DFT results

[r2SCAN, quasi-harmonic to first order, at constant pressure, with the electrons' part, if any] AlOsTa [P4/nmm]: Cp(300 K) from r2SCAN = 69.6 J/(mol K)
[r2SCAN, quasi-harmonic to first order, at constant pressure, with the electrons' part, if any] zinc-blende BeSe [F-43m]: Cp(300 K) from r2SCAN = 40.0 J/(mol K)
[r2SCAN, quasi-harmonic to first order, at constant pressure, with the electrons' part, if any] dicopper sulfide (Cu2S) [P43212]: Cp(300 K) from r2SCAN = 72.6 J/(mol K); vs experimental value: Cu2S (α): heat capacity 76.1 J/(mol K) (298 K)
[r2SCAN, quasi-harmonic to first order, at constant pressure, with the electrons' part, if any] Ir9Tm2B6 [P6/mmm]: Cp(300 K) from r2SCAN = 357 J/(mol K)
[r2SCAN, quasi-harmonic to first order, at constant pressure, with the electrons' part, if any] samarium orthoniobate (SmNbO4) [P2/c]: Cp(300 K) from r2SCAN = 115.8 J/(mol K)
[r2SCAN, quasi-harmonic to first order, at constant pressure, with the electrons' part, if any] CaCu2S2 [P-3m1]: Cp(300 K) from r2SCAN = 121.5 J/(mol K)
[r2SCAN, quasi-harmonic to first order, at constant pressure, with the electrons' part, if any] Zn23Tm6 [Fm-3m]: Cp(300 K) from r2SCAN = 722 J/(mol K)
[r2SCAN, quasi-harmonic to first order, at constant pressure, with the electrons' part, if any] Mg5B6O14 [P-1]: Cp(300 K) from r2SCAN = 370 J/(mol K)
[r2SCAN+rVV10, quasi-harmonic to first order, at constant pressure] Sr4Zn2Sn3N8 [P-3m1]: Cp(300 K) from r2SCAN = 360 J/(mol K)
[r2SCAN, quasi-harmonic to first order, at constant pressure, with the electrons' part, if any] chalcopyrite CaGeN2: Cp(300 K) from r2SCAN = 75.2 J/(mol K)
[r2SCAN+rVV10, quasi-harmonic to first order, at constant pressure, with the electrons' part, if any] KCuTe [P63/mmc]: Cp(300 K) from r2SCAN = 74.4 J/(mol K)
[r2SCAN, quasi-harmonic to first order, at constant pressure, with the electrons' part, if any] YAB (yttrium aluminium borate) (YAl3(BO3)4) [R32]: Cp(300 K) from r2SCAN = 294 J/(mol K); vs experimental value: heat capacity 274 J/(mol K) (single crystal, 298 K)
[r2SCAN, quasi-harmonic to first order, at constant pressure] BiAuNa2 [Cmcm]: Cp(300 K) from r2SCAN = 102.4 J/(mol K)
[r2SCAN+rVV10, quasi-harmonic to first order, at constant pressure] YNaRb2F6 [I4/m]: Cp(300 K) from r2SCAN = 236 J/(mol K)
[r2SCAN, quasi-harmonic to first order, at constant pressure, with the electrons' part, if any] inverse Heusler Fe2CoSi [F-43m]: Cp(300 K) from r2SCAN = 90.8 J/(mol K)
[r2SCAN, quasi-harmonic to first order, at constant pressure, with the electrons' part, if any] NiTb2BaO5 [Immm]: Cp(300 K) from r2SCAN = 192.6 J/(mol K)
[r2SCAN, quasi-harmonic to first order, at constant pressure, with the electrons' part, if any] Ga2Pt3Dy [P63/mmc]: Cp(300 K) from r2SCAN = 149.4 J/(mol K)
[r2SCAN, quasi-harmonic to first order, at constant pressure, with the electrons' part, if any] Al2Pt3Sr [P6/mmm]: Cp(300 K) from r2SCAN = 143.4 J/(mol K)
[r2SCAN, quasi-harmonic to first order, at constant pressure, with the electrons' part, if any] wolframite indium orthotantalate (InTaO4) [P2/c]: Cp(300 K) from r2SCAN = 114.0 J/(mol K)
[r2SCAN, quasi-harmonic to first order, at constant pressure, with the electrons' part, if any] SnAg7 [Fm-3m]: Cp(300 K) from r2SCAN = 207.2 J/(mol K)
[r2SCAN, quasi-harmonic to first order, at constant pressure, with the electrons' part, if any] Mg2KCsF6 [P4/mmm]: Cp(300 K) from r2SCAN = 226 J/(mol K)
[r2SCAN+D4, quasi-harmonic to first order, at constant pressure, with the electrons' part, if any] cadmium dihydroxide (Cd(OH)2) [Pmn21]: Cp(300 K) from r2SCAN = 80.0 J/(mol K)
[r2SCAN, quasi-harmonic to first order, at constant pressure, with the electrons' part, if any] Li6Nd(BO3)3 [P21/c]: Cp(300 K) from r2SCAN = 321 J/(mol K)
[r2SCAN, quasi-harmonic to first order, at constant pressure, with the electrons' part, if any] CoLuC2 [Amm2]: Cp(300 K) from r2SCAN = 75.2 J/(mol K)
[r2SCAN, quasi-harmonic to first order, at constant pressure, with the electrons' part, if any] OsDyB2 [Pnma]: Cp(300 K) from r2SCAN = 79.2 J/(mol K)
[r2SCAN, quasi-harmonic to first order, at constant pressure, with the electrons' part, if any] Al3Hf4 [P6/mmm]: Cp(300 K) from r2SCAN = 165.2 J/(mol K)
[r2SCAN, quasi-harmonic to first order, at constant pressure, with the electrons' part, if any] Sn3Li [R-3m]: Cp(300 K) from r2SCAN = 96.4 J/(mol K)
[r2SCAN, quasi-harmonic to first order, at constant pressure] SrBrCl [P-62m]: Cp(300 K) from r2SCAN = 76.2 J/(mol K)
[r2SCAN, quasi-harmonic to first order, at constant pressure, with the electrons' part, if any] lead metaborate (PbB2O4) [Pbcn]: Cp(300 K) from r2SCAN = 109.2 J/(mol K); vs experimental value: PbB2O4 (phase not stated): heat capacity 107.1 J/(mol K) (298 K)
[r2SCAN, quasi-harmonic to first order, at constant pressure] MoZrP [P-62m]: Cp(300 K) from r2SCAN = 68.1 J/(mol K)
[r2SCAN+rVV10, quasi-harmonic to first order, at constant pressure, with the electrons' part, if any] dilithium tetrafluoroberyllate (Li2BeF4) [Fd-3m]: Cp(300 K) from r2SCAN = 134.4 J/(mol K); vs experimental value: Li2BeF4 (R-3): heat capacity 135.3 J/(mol K) (298 K)
[r2SCAN, quasi-harmonic to first order, at constant pressure, with the electrons' part, if any] half-Heusler NiYSb: Cp(300 K) from r2SCAN = 72.6 J/(mol K)